DFT results

compound	space group	method	remark	result	experiment
I7Rb4Y	C2/m	r2SCAN+rVV10	-	number of electrons in occupied 4p states per Rb atom 6.0; centroid of the occupied Rb 4p PDOS (E_VBM = 0) -9.81 eV; number of electrons in occupied 4d states per Y atom 1.8; number of electrons in occupied 5p states per I atom 5.6; centroid of the occupied I 5p PDOS (E_VBM = 0) -0.94 eV	-
AgZn5	Cmmm	HSE06	-	V/N 15.3 A^3/atom	-
Zr6GaSb	Pm-3	PBEsol	doubtful	λ 1.152; electron mean free path (EMFP) at 300 K 1.183 nm	-
LaMn3Rh4O12	Im-3	r2SCAN+U	-	asymmetry parameter η of the Rh EFG tensor 0.00; electric field gradient Vzz at O -11.0 ×10²¹ V/m²; asymmetry parameter η of the O EFG tensor 0.61; size of the O NMR quadrupolar coupling CQ 6.81 MHz; highest O NQR frequency 1.92 MHz	-
B2BaO6Sn	R-3	r2SCAN	-	ε∞ 3.04; vibrational part of the static dielectric constant 7.10; refractive index 1.74; birefringence magnitude 0.102; sub-gap reflectivity R 0.074; optical polarizability 12.5 Å³ per formula unit	-
AsKO3	Immm	MACE-MPA-0 (machine-learned potential)	without LO-TO splitting	highest phonon wavenumber at q = 0 (without LO–TO splitting) 926 cm^-1	-
In2Se3	C2/m	r2SCAN+rVV10 shifted to the HSE06 gap	-	static refractive index n(0) 2.84; ε∞ 8.05; refractive index at 589 nm 3.29; optical anisotropy Δn in the long-wavelength limit 0.261; 589 nm birefringence 0.699; direct-transition absorption onset at α = 1 × 10⁴ cm⁻¹ 1.08 eV	In2Se3 (phase not stated): electronic permittivity = 9.53
β-Al0.75In0.25GaO3/β-Al0.5In0.5GaO3 heterostructure, coherently strained to (010)-oriented β-Al0.75In0.25GaO3	-	a dielectric-dependent hybrid + SOC	-	conduction band offset of β-Al0.5In0.5GaO3 with respect to β-Al0.75In0.25GaO3 -0.636 eV; theoretical energy gap of β-Al0.75In0.25GaO3 5.548 eV; theoretical energy gap of β-Al0.5In0.5GaO3 4.700 eV	-